Task: estimate the RPBE result for fcc Ru.
Answer: unit cell volume (4 atoms) 55.97 Å³

Task: estimate the PBEsol result for Ag8Zn2Ga (space group C2/m, no. 12).
Answer: volume of the conventional unit cell 353.2 Å³, number of formula units Z 2 and volume per atom 16.06 Å³

Q: What does TPSS give for CaZn3O4 (space group I-42m)?
A: The cell volume V is 212.9 Å³ and the number of atoms in the cell is 16.

Task: estimate the r2SCAN result for CaAuP (space group I-4m2).
Answer: unit-cell volume 255.1 Å³, number of formula units Z 4 and volume per atom 21.26 Å³

Task: estimate the r2SCAN result for Fr2ZnCdAs2 (space group Amm2).
Answer: conventional cell volume 411.4 Å³ and number of formula units Z 2

Q: What does rSCAN give for Ti (space group Im-3m, no. 229)?
A: The volume of the unit cell (2 atoms) is 34.31 Å³.

Task: estimate the GFN1-xTB (tight binding) result for Mo2W2S7Te (space group P3m1) (remark: doubtful: it relaxed to a cell whose proportions differ from the given one's by over 8%).
Answer: unit cell volume 208.5 Å³ and number of formula units Z 1

Q: What does PET-OMat-S (machine-learned potential) give for LaZnIn2 (space group P4/mmm)?
A: The conventional cell volume (4 atoms) is 103.5 Å³.

Q: What does HSE06 give for CuGaS2 (space group R-3m, no. 166)?
A: The unit cell volume (hexagonal axes) is 233.3 Å³ and the number of formula units Z is 3.

Task: estimate the PBE result for ordered Cd0.5Zn0.5Te (space group P3m1, no. 156).
Answer: volume of the unit cell (4 atoms) 131.3 Å³

Q: What does r2SCAN+rVV10 give for SnS (space group R3)?
A: The unit cell volume (hexagonal axes) is 2417 Å³ and the number of formula units Z is 48.

Q: What does PBEsol give for HfTiTe4 (space group I-4m2, no. 119)?
A: The unit cell volume is 335.2 Å³ and the number of formula units Z is 2.

Q: What does MACE-MPA-0 (machine-learned potential) give for alpha-Al2O3 (space group R-3c, no. 167)?
A: The volume of the unit cell (hexagonal axes) is 262.1 Å³ and the number of atoms in the cell is 30.

Q: What does r2SCAN give for Ti2RuAl (space group Fm-3m, no. 225)?
A: The volume of the conventional unit cell is 242.1 Å³, the number of atoms in the cell is 16 and the volume per atom is 15.13 Å³.

Task: estimate the PBEsol result for LaIr3Pb2 (space group P6/mmm).
Answer: cell volume (Z = 1) 124.9 Å³

Task: estimate the r2SCAN result for rock-salt YP (space group Fm-3m).
Answer: volume of the conventional unit cell (8 atoms) 183.3 Å³

Q: What does PBE give for BeB2C2 (space group I4/mcm, no. 140)?
A: The unit cell volume is 181.2 Å³, the number of atoms in the cell is 20 and the volume per atom is 9.060 Å³.

Q: What does PBEsol give for ordered Cs3Ta0.5Nb0.5Se4 (space group P-43m, no. 215)?
A: The volume of the unit cell (16 atoms) is 631.8 Å³.

Q: What does PET-OMat-S (machine-learned potential) give for Tl2SbBi (space group Ima2, no. 46)?
A: The conventional cell volume is 1315 Å³ and the number of atoms in the cell is 32.

Q: What does r2SCAN+rVV10 give for InGaSe2 (space group R3m)?
A: The volume of the unit cell (hexagonal axes) is 322.0 Å³, the number of atoms in the cell is 12 and the volume per atom is 26.83 Å³.

Q: What does PET-OMat-S (machine-learned potential) give for B2 NpAs?
A: The unit-cell volume is 42.93 Å³, the number of atoms in the cell is 2 and the volume per atom is 21.47 Å³.

Q: What does MACE-MPA-0 (machine-learned potential) give for KLaO2 (space group R-3m, no. 166)?
A: The cell volume (hexagonal axes, Z = 3) is 230.2 Å³.

Task: estimate the PBEsol result for ScZr4Tl5 (space group P4/mmm).
Answer: conventional cell volume (10 atoms) 218.4 Å³

Task: estimate the PBEsol result for Li2WO4 (space group R-3).
Answer: unit cell volume (hexagonal axes) 1712 Å³, number of atoms in the cell 126 and volume per atom 13.59 Å³

Task: estimate the PBEsol result for Sc3Ni2Si4 (space group C2/m).
Answer: unit cell volume (Z = 2) 273.3 Å³ and volume per atom 15.18 Å³

Q: What does r2SCAN give for HfMnAs (space group Pnma, no. 62)?
A: The unit cell volume (12 atoms) is 191.2 Å³.

Q: What does r2SCAN give for Sc2SnN (space group R-3m)?
A: The cell volume V (hexagonal axes) is 203.8 Å³, the number of atoms in the cell is 12 and the volume per atom is 16.98 Å³.

Task: estimate the PBEsol result for YSc2N3 (space group P-3m1, no. 164).
Answer: volume of the unit cell 73.22 Å³ and number of formula units Z 1

Q: What does PBEsol give for Cs2Na2Mg4As3P (space group I4mm, no. 107)?
A: The unit cell volume is 667.0 Å³ and the number of formula units Z is 2.

Q: What does GFN1-xTB (tight binding) give for Sn5Si (space group P3m1)?
A: The unit-cell volume (6 atoms) is 191.4 Å³.

Task: estimate the r2SCAN+U result for CsBa2PuO6 (space group P21/c).
Answer: volume of the unit cell (20 atoms) 392.4 Å³

Task: estimate the r2SCAN result for WC-type HfS (space group P-6m2, no. 187).
Answer: volume of the conventional unit cell 34.25 Å³ and number of atoms in the cell 2